Calculated properties

According to GGA-PBEsol, Hf substituting for Ti in TiMnCoPt (space group F-43m) (1 in 8) has a mean density of states in a window of roughly ±0.4 eV centred on EF of 0.877 states/eV per atom, a degree of spin polarisation around EF of -13.26 %, a total spin magnetic moment of the cell of 42.47 μB and a maximum atom-resolved spin moment of 3.536 μB.
At the r²SCAN+rVV10 level, tetragonal AgGaI4 (space group I-4) shows a convex hull distance ΔE_hull of 0.0 meV/atom, a cohesion energy of 2.48 eV/atom, a D_calc of 4.95 g/cc and a DFT+SOC formation energy of -0.465 eV/atom.
At the r²SCAN level, tetragonal CaGe2Pd5Y (space group P4/mmm) shows a DOS at EF of 0.51 per eV per atom.
At the r²SCAN level, La3ZnSi (space group P-1) shows a ΔHf of -0.4 eV/atom.
At the r²SCAN level, orthorhombic Ga4Rh5Sr2 (space group Fmmm) shows a principal component of the electric field gradient at the strontium site of -4.87 ×10²¹ V/m², a η of the EFG at Sr of 0.92, a size of the Sr NMR quadrupolar coupling CQ of 35.9 MHz, a highest zero-field quadrupole resonance frequency of the Sr nuclei of 5.55 MHz, a principal component of the electric field gradient at the gallium site of -9.61 ×10²¹ V/m² and a η of the EFG at Ga of 0.74.
At the r²SCAN level, monoclinic Cu3F8 (space group P2_1/c) shows a ΔHf of -1.7 eV/atom.
According to r²SCAN, tetragonal Ba3Cl4F4Sr (space group P4mm) has a distance between the nearest strontium and fluorine atoms of 2.53 Å, a distance between the nearest barium and fluorine atoms of 2.64 Å, a distance between the nearest strontium and chlorine atoms of 3.08 Å and a distance between the nearest barium and chlorine atoms of 3.17 Å.
According to r²SCAN, trigonal BaIrO6Rh (space group P312) (-1% strain applied along the [0001] axis) has a mean density of states in a window of roughly ±0.2 eV centred on EF of 0.461 states/eV per atom, an energy difference ΔE with respect to the unstrained lattice of 0.377 meV/atom and a uniaxial stress σ (positive in tension) of -0.778 GPa.